DFT results

Within MS2, GeSi2N4 [Pm, No. 6] is found to have a computed minimum direct band gap of 3.772 eV.
In experiments on unstrained GaP (F-43m), the smallest direct gap is 2.9 eV (0 K). Within HSE06@PBE, zinc-blende GaP (+1.6% biaxial strain in the (001) plane, other dimensions held) is found to have a computed minimum direct band gap of 2.419 eV.
Within HSE06@PBE, SrWS4 [I41/a, No. 88] is found to have a computed minimum direct band gap of 2.148 eV.
Within TPSS, hafnon (HfSiO4) is found to have a computed minimum direct band gap of 6.068 eV.
anti-Ruddlesden–Popper Ca4As2O was studied in r2SCAN+rVV10, where its computed minimum direct band gap equals 1.785 eV.
Within HSE06@PBE, YAlN2 [P3m1, No. 156] (+1.5% biaxial strain in the (0001) plane) is found to have a computed minimum direct band gap of 3.277 eV.
Within r²SCAN, BeZn3Te4 [P3m1, No. 156] is found to have a computed minimum direct band gap of 2.138 eV.
As measured, RbBr (Fm-3m) has a band gap of 7.4 eV (rocksalt). Within rSCAN, B1 RbBr is found to have a computed minimum direct band gap of 4.828 eV.
ZnSiN2 [P3m1, No. 156] (-1% biaxial strain in the (10-10) plane) was studied in PBE+D3(BJ), where its computed minimum direct band gap equals 0.894 eV.
As measured, BaMoO4 (scheelite, I41/a) at ambient pressure has an optical gap of 4.3 eV (powder, solid-state synthesis at 900 C, crystallite size 154 nm, UV-Vis absorption). scheelite-type BaMoO4 (at 12 GPa) was studied in GGA-PBEsol, where its computed minimum direct band gap equals 3.972 eV.
LiInO2 [I41/amd, No. 141] was studied in GGA-PBE, where its computed minimum direct band gap equals 2.688 eV.
Within r²SCAN, YSeH [P-6m2, No. 187] (+1.6% uniaxial strain along [11-20]) is found to have a computed minimum direct band gap of 2.237 eV.
In the lab, unstrained BaF2 (fluorite, Fm-3m) shows a smallest direct gap of 11.0 eV (single crystal, Γ15-Γ1 interband transition, above exciton peak, reflection spectra). Within B3LYP, cubic BaF2 [Fm-3m] (-3% biaxial strain in the (111) plane) is found to have a computed minimum direct band gap of 9.359 eV.
Within rSCAN, InAgHf2O6 [I-42m] is found to have a computed minimum direct band gap of 1.669 eV.
Within GFN1-xTB (tight binding), SnSi5C6 [Pm, No. 6] is found to have a computed minimum direct band gap of 1.851 eV.
half-Heusler TiPtSn was studied in GW (G0W0 from PBE), where its computed minimum direct band gap equals 1.874 eV.